Computed values

Formula; Method; CBO (AlAs0.5Sb0.5 − In0.5Al0.25Ga0.25As) [eV]; VBO (In0.5Al0.25Ga0.25As − AlAs0.5Sb0.5) [eV]; Computed energy gap of In0.5Al0.25Ga0.25As [eV]; Computed energy gap of AlAs0.5Sb0.5 [eV]
In0.5Al0.25Ga0.25As/AlAs1−xSbx (x = 0.5) interface, (001) orientation, at the in-plane lattice constant of In0.5625Ga0.4375As; HSE06 with spin–orbit coupling; 0.674; -0.0993; 0.992; 1.57